Computed values

| Crystal | Space group | System | Functional | Remark | Result |
|---|---|---|---|---|---|
| monoclinic scandium niobium sulfide ScNbS4 | No. 12 | n-type carriers | r²SCAN + SOC | The undoped crystal's own electrons and holes change the coefficient by 10 μV/K or more up to 10¹⁹ per cm³ at 300 K, up to 10²⁰ at 600 K and up to 10²⁰ at 900 K, and the second set's often at heavier doping and lower temperature too. Those values hang on the gap, and on giving electrons and holes the same relaxation time. r2SCAN usually makes a gap too narrow. HSE06 gives these bands a gap of 0.32 eV | peak τ-scaled power factor σS²/τ at 300 K under the constraint abs(S) ≥ 100 μV K⁻¹ 10 ×10¹⁰ W/(m K² s) |
| triclinic ScPS4 | No. 2 | holes | HSE06 + SOC | - | maximum power factor divided by relaxation time at 300 K 9.3 ×10¹⁰ W/(m K² s); maximum power factor divided by relaxation time at 600 K 20 ×10¹⁰ W/(m K² s); maximum power factor divided by relaxation time at 900 K 27 ×10¹⁰ W/(m K² s) |